Calculated properties

Cu$_2$GeTe$_3$ (copper germanium telluride) (Imm2, #44), (010) in-plane biaxial strain of -1%
functional: PET-MAD-S 1.6 (machine-learned potential)
average volume per atom: 26.5 Å³/atom

Zr2TiC2 (P4/mbm)
functional: GGA-PBEsol
average volume per atom: 12.6 Å³/atom

ordered Ge$_{0.5}$Si$_{2.5}$C (Pmm2, #25), +3.6% strain applied along the [100] axis
functional: GGA-PBEsol
remark: doubtful: it relaxed to a cell whose proportions differ from the given one's by over 8%
average volume per atom: 14.9 Å³/atom

Hf3 Lu4 O12 (P$\bar{1}$, #2)
functional: r2SCAN meta-GGA
average volume per atom: 12.6 Å³/atom